Computed values

r2SCAN+rVV10 gives C11H16Cl3N5Pd (#2) a volume of 10.1 A^3/atom.
r2SCAN meta-GGA gives Ba3Rh2H12 (P-3m1) an effective mass of electrons of 1.00 m_0.
PET-MAD-S 1.6 (machine-learned potential) predicts that chalcopyrite CdSiAs2 (#122) (+2% biaxial strain in the (100) plane) has a volume of 24.4 A^3/atom.
r2SCAN+rVV10 gives La4As3 (I-43d) a formation enthalpy of -1.55 eV atom⁻¹.
r2SCAN+D3(BJ)-ATM gives Ga substituting for N in CuBC4N4 (P-43m) (1 in 16) a net spin magnetic moment per cell of 2 μ_B and a maximum atom-resolved spin moment of 0.799 μ_B.
r2SCAN+rVV10 predicts that Y2PTe (#160) has a formation enthalpy of -1.78 eV atom⁻¹.
r2SCAN+rVV10 predicts that EuKCs2Cl6 (#225) has a Eu magnetic moment of 6.10 μ_B and a Cl magnetic moment of -0.03 μ_B.
r2SCAN + spin-orbit coupling predicts that SnMn2F6 (#12) has a magnetocrystalline anisotropy energy per unit volume of 0.057 MJ/m³ and a magnetocrystalline anisotropy energy of 0.025 meV per magnetic atom.
HSE06 hybrid DFT gives an oxygen-site vacancy in PdB2O4 (#122) (site 8d at 0.25 0.25 0.12) (remark: further charges may be stable) a (2+/1+) defect level above the top of the valence band of 0.71 eV, a (2+/1+) defect level below the bottom of the conduction band of 2.21 eV, a (1+/0) defect level above the top of the valence band of 2.86 eV and a donor ionization energy (1+/0) of 0.07 eV.
r2SCAN meta-GGA predicts that ZrRb2O3 (#63) has a conduction-band effective mass along a of 0.47 m_0, an electron effective mass along c of 0.47 m_0 and an electron mass parallel to the b-axis of 0.49 m_0.
HSE06 + spin-orbit coupling predicts that SnCa2 (#62) has an intrinsic σ/τ at room temperature of 0.0012 ×10¹⁸ per Ω m s, an intrinsic σ/τ at 600 K of 0.14 ×10¹⁸ per Ω m s and an intrinsic σ/τ at 900 K of 0.84 ×10¹⁸ per Ω m s.
r2SCAN+rVV10 gives C4H4BrCsN2O3 (P21/c) a Vzz(Cs) of 5.74 ×10²¹ V/m², an electric field gradient asymmetry η at the cesium nucleus of 0.44, an unsigned quadrupole coupling constant (QCC) of Cs of 0.476 MHz, a maximum cesium nuclear quadrupole resonance (NQR) frequency of 0.100 MHz, a Vzz(Br) of 4.69 ×10²¹ V/m² and an electric field gradient asymmetry η at the bromine nucleus of 0.83.
r2SCAN meta-GGA gives Mn20Si12C (P2/m) a worst-axis resistivity scaling figure of merit ρ0 × λ of 32.2 ×10⁻¹⁶ Ω m² and a transport spin polarisation of 56 %.
r2SCAN meta-GGA predicts that Pt2SrSbAs (#129) has an average net Bader charge per Sr atom of 1.45 e, an average net Bader charge per Pt atom of -0.86 e, an average net Bader charge per Sb atom of 0.33 e and an average net Bader charge per As atom of -0.06 e.
r2SCAN+rVV10 with HSE06 band edges predicts that bromine-site oxygen in Nb3SBr7 (#156) (site 3d at 0.83 0.17 0.73) has a free-to-bound emission linewidth at room temperature (hole capture in charge state -1) of 0.32 eV.
r2SCAN meta-GGA predicts that KPF6 (R-3) has a 1D u_rms(K) at 298 K of 0.158 angstrom, a 1D u_rms(P) at 298 K of 0.126 angstrom and a 1D u_rms(F) at 298 K of 0.167 angstrom.
SevenNet-0 (machine-learned potential) gives CdMgO2 (#122) a K0 of 103 GPa.
r2SCAN meta-GGA gives LaAs2P3 (P21/m) a bare plasma frequency ωpl of 0.48 eV, an rms band velocity at the Fermi level of 2.07 ×10⁵ m/s, a ρ·λ of 469 ×10⁻¹⁶ Ω m², a lowest plasma frequency ωp of 0.32 eV, a highest plasma frequency ωp in any direction of 0.55 eV and a resistivity scaling figure of merit ρλ for the best axis of 366 ×10⁻¹⁶ Ω m².
r2SCAN meta-GGA gives Ga2IrY8 (#12) a K0 of 58 GPa.
r2SCAN meta-GGA gives Ga5In7 (#25) a volume-normalised absorption cross-section of a small spherical particle in water over 400–700 nm of 3.0 μm²/μm³ and a volume-normalised absorption cross-section of a small spherical particle in water over 700–1350 nm of 0.82 μm²/μm³.
r2SCAN+rVV10 predicts that ZrAs2Se5 (#11) has a volume of 25.5 A^3/atom.
DFT-LDA predicts that SrB2PtO6 (#148) (+1% biaxial strain in the (11-20) plane) has a theoretical energy band gap of 2.14 eV.
r2SCAN meta-GGA gives Sc6Cu5Si (Cmmm) an imaginary part of the interband dielectric function at 0.5 eV of 81, an imaginary part of the interband dielectric function at 0.75 eV of 31, an imaginary part of the interband dielectric function at 1 eV of 16, an imaginary part of the interband dielectric function at 1.25 eV of 14, an imaginary part of the interband dielectric function at 1.5 eV of 13 and an imaginary part of the interband dielectric function at 2 eV of 11.
r2SCAN meta-GGA predicts that Zr3NbRu2 (P4/mmm) has a volume-normalised absorption cross-section of a small spherical particle in water over 400–700 nm of 12 μm²/μm³ and a volume-normalised absorption cross-section of a small spherical particle in water over 700–1350 nm of 4.2 μm²/μm³.